With r²SCAN, we obtain for Zr3NiPtAuAl3 (P-6) a states at the Fermi level of 0.43 per eV per atom. With r²SCAN, we obtain for Nb6RuAu (Pm-3) a states at the Fermi level of 0.62 per eV per atom. With r²SCAN, we obtain for Zr6GeP2 (P-62m) a states at the Fermi level of 0.26 per eV per atom. With r²SCAN, we obtain for SmAuAs2 (Pnma) a states at the Fermi level of 0.11 per eV per atom. Calculations on MgGa6Al5 (C2/m) with r²SCAN yield a states at the Fermi level of 0.36 per eV per atom. Calculations on Sr2Mg2Cu (C2/c) with r²SCAN yield a states at the Fermi level of 0.69 per eV per atom. Calculations on Ba2CaAuO6 (Fm-3m) with r²SCAN yield a states at the Fermi level of 0.84 per eV per atom. Calculations on Y2Pt4Zn5 (Fmmm) with r²SCAN yield a states at the Fermi level of 0.35 per eV per atom. With r²SCAN, we obtain for ordered YGe0.5Si0.5 (P21/m) a states at the Fermi level of 0.46 per eV per atom. With r²SCAN, we obtain for TiRhGe (Pnma) a states at the Fermi level of 0.79 per eV per atom. Calculations on Eu4Ge4O11 (Cmm2) with r²SCAN yield a states at the Fermi level of 0.97 per eV per atom. With r²SCAN, we obtain for ZrNiRuZn (Pmmm) a states at the Fermi level of 0.18 per eV per atom. With r²SCAN, we obtain for Ba2Zn3InAl4 (P-4m2) a states at the Fermi level of 0.38 per eV per atom. Calculations on Ta3Ga (I-4) with r²SCAN yield a states at the Fermi level of 0.71 per eV per atom. Calculations on SrPt4Ga2Al (R-3m) with r²SCAN yield a states at the Fermi level of 0.41 per eV per atom. With r²SCAN, we obtain for Ni3Te2 (R32) a states at the Fermi level of 0.39 per eV per atom. With r²SCAN, we obtain for La3O2N (Fddd) a states at the Fermi level of 0.34 per eV per atom. Calculations on CaSc3Se4 (P4/mmm) with r²SCAN yield a states at the Fermi level of 0.52 per eV per atom. With r²SCAN, we obtain for PdCu2Au9 (P4/mmm) a states at the Fermi level of 0.25 per eV per atom. With r²SCAN, we obtain for Hf3ZrCN3 (Pm-3m) a states at the Fermi level of 0.27 per eV per atom. With r²SCAN, we obtain for NiSn6Bi (C2/m) a states at the Fermi level of 0.42 per eV per atom. Calculations on LaPdGe2 (Cmcm) with r²SCAN yield a states at the Fermi level of 0.33 per eV per atom. Calculations on Zr4Ru7Ge6 (Im-3m) with r²SCAN yield a states at the Fermi level of 0.24 per eV per atom. With r²SCAN, we obtain for Ni6IrCu2 (C2/m) a states at the Fermi level of 1.09 per eV per atom. With r²SCAN+U, we obtain for rutile MoO2 (P42/mnm) a states at the Fermi level of 0.096 per eV per atom. Calculations on MgSc2Ta3N6 (C2/m) with r²SCAN yield a states at the Fermi level of 0.26 per eV per atom. Calculations on Hg3GaI (P1) with r²SCAN+rVV10 yield a states at the Fermi level of 0.18 per eV per atom. With r²SCAN, we obtain for Ta2NiAs (Amm2) a states at the Fermi level of 0.43 per eV per atom. With r²SCAN, we obtain for Mg15Si (P-6m2) a states at the Fermi level of 0.42 per eV per atom. Calculations on YNiB4 (Pbam) with r²SCAN yield a states at the Fermi level of 0.29 per eV per atom. With r²SCAN+rVV10, we obtain for Y4SbSe2 (Cmcm) a states at the Fermi level of 0.55 per eV per atom. With r²SCAN, we obtain for Zr3As2 (Pnma) a states at the Fermi level of 0.52 per eV per atom.